DFT results

1. MgHfWO₆ in R3: r2SCAN volume of the conventional unit cell (hexagonal axes, Z = 3) 331.3 Å³, volume per atom 12.27 Å³
2. NaBi₃O₄Cl₂ in Amm2: rev-vdW-DF2 volume of the conventional unit cell (20 atoms) 372.0 Å³
3. MgY₂S₃ in I4/mmm: MACE-MPA-0 (machine-learned potential) volume of the conventional unit cell (12 atoms) 245.3 Å³
4. TaRuCN in P4/mmm: PET-MAD-S 1.6 (machine-learned potential) volume of the conventional unit cell (Z = 1) 41.59 Å³
5. TiGeO₄ in I4₁md: MACE-MPA-0 (machine-learned potential) volume of the conventional unit cell 245.1 Å³, number of formula units Z 4, volume per atom 10.21 Å³
6. V₂NiSi₂ in Immm: HSE06 volume of the conventional unit cell (Z = 2) 123.3 Å³
7. TlBS₂ in R3̄m: r2SCAN volume of the conventional unit cell (hexagonal axes) 1540 Å³, number of formula units Z 18
8. NiInSb in R3̄m: r2SCAN volume of the conventional unit cell (hexagonal axes) 362.7 Å³, number of atoms in the cell 18
9. CuAu-ordered GaAlN2 in P-4m2: PBEsol volume of the conventional unit cell 43.73 Å³, number of formula units Z 1
10. BeTiN2 in P3m1: r2SCAN volume of the conventional unit cell 35.36 Å³, number of atoms in the cell 4, volume per atom 8.840 Å³
11. CaRhF₆ in R3̄: r2SCAN volume of the conventional unit cell (hexagonal axes, Z = 3) 344.0 Å³
12. MgSiO3 in R32: rigid-ion Morse (force field) volume of the conventional unit cell (hexagonal axes, 30 atoms) 273.1 Å³, volume per atom 9.104 Å³